DFT results

| Crystal | Method | Remark | Result |
|---|---|---|---|
| junction between PbHfxSn1−xO3 (x = 0.5) and SrxPb1−xHfO3 (x = 0.5) (substrate: BaTiO3(001)) | a dielectric-dependent hybrid + spin-orbit coupling | this method failed a lab check: barrier for electrons | electron barrier from PbHf0.5Sn0.5O3 into Sr0.5Pb0.5HfO3 0.771 eV |
| Cd0.9375Mg0.0625S/In0.4375Ga0.5625As on InP(110) | HSE06 + spin-orbit coupling | this method failed a lab check: barrier for electrons | electron barrier from Cd0.9375Mg0.0625S into In0.4375Ga0.5625As -0.117 eV |
| Zn0.1875Cd0.8125Se/Zn0.125Cd0.5Mg0.375S0.4375Se0.25Te0.3125 on Zn0.25Cd0.75Se(001) | HSE06 + spin-orbit coupling | - | electron barrier from Zn0.1875Cd0.8125Se into Zn0.125Cd0.5Mg0.375S0.4375Se0.25Te0.3125 0.529 eV; hole barrier from Zn0.1875Cd0.8125Se into Zn0.125Cd0.5Mg0.375S0.4375Se0.25Te0.3125 -0.0562 eV; calculated bandgap of Zn0.1875Cd0.8125Se 1.49 eV; calculated bandgap of Zn0.125Cd0.5Mg0.375S0.4375Se0.25Te0.3125 1.96 eV |
| junction between In0.3125Ga0.6875As0.125Sb0.875 and In0.4375Al0.25Ga0.3125As0.875Sb0.125 (substrate: GaSb(001)) | HSE06 + spin-orbit coupling | - | electron barrier from In0.3125Ga0.6875As0.125Sb0.875 into In0.4375Al0.25Ga0.3125As0.875Sb0.125 -0.314 eV; hole barrier from In0.3125Ga0.6875As0.125Sb0.875 into In0.4375Al0.25Ga0.3125As0.875Sb0.125 0.445 eV; calculated bandgap of In0.3125Ga0.6875As0.125Sb0.875 0.333 eV; calculated bandgap of In0.4375Al0.25Ga0.3125As0.875Sb0.125 0.464 eV |
| junction between ZnSe and MgSe (substrate: MgS0.5Se0.5(001)) | HSE06 + spin-orbit coupling | - | electron barrier from ZnSe into MgSe 0.468 eV; hole barrier from ZnSe into MgSe 0.926 eV; calculated bandgap of ZnSe 2.15 eV; calculated bandgap of MgSe 3.54 eV |
| MgS0.9375Se0.0625/ZnSe on ZnSe(001) | HSE06 + spin-orbit coupling | - | electron barrier from MgS0.9375Se0.0625 into ZnSe -0.534 eV; hole barrier from MgS0.9375Se0.0625 into ZnSe -1.490 eV; calculated bandgap of MgS0.9375Se0.0625 4.347 eV; calculated bandgap of ZnSe 2.323 eV |
| β-In0.25Ga1.75O3/β-Al1.25Ga0.75O3 on β-Al0.25Ga1.75O3(−201) | a dielectric-dependent hybrid + spin-orbit coupling | - | electron barrier from β-In0.25Ga1.75O3 into β-Al1.25Ga0.75O3 1.08 eV; calculated bandgap of β-In0.25Ga1.75O3 4.90 eV; calculated bandgap of β-Al1.25Ga0.75O3 6.44 eV |
| junction between SrSnO3 and KTaO3 (substrate: SrSnO3(001)) | a dielectric-dependent hybrid + spin-orbit coupling | this method failed a lab check: barrier for electrons | electron barrier from SrSnO3 into KTaO3 -0.124 eV |
| KTa0.25Nb0.75O3/YLuO3 on PrScO3(001) | a dielectric-dependent hybrid + spin-orbit coupling | this method failed a lab check: barrier for electrons | electron barrier from KTa0.25Nb0.75O3 into YLuO3 3.603 eV |
| junction between LaScO3 and SrSnO3 (substrate: KTaO3(001)) | a dielectric-dependent hybrid + spin-orbit coupling | this method failed a lab check: barrier for electrons | electron barrier from LaScO3 into SrSnO3 -2.386 eV |
| In0.25Al0.5Ga0.25As0.625Sb0.375/AlAs0.375Sb0.625 on In0.875Al0.125P(001) | HSE06 + spin-orbit coupling | - | electron barrier from In0.25Al0.5Ga0.25As0.625Sb0.375 into AlAs0.375Sb0.625 0.023 eV; hole barrier from In0.25Al0.5Ga0.25As0.625Sb0.375 into AlAs0.375Sb0.625 0.062 eV; calculated bandgap of In0.25Al0.5Ga0.25As0.625Sb0.375 1.240 eV; calculated bandgap of AlAs0.375Sb0.625 1.325 eV |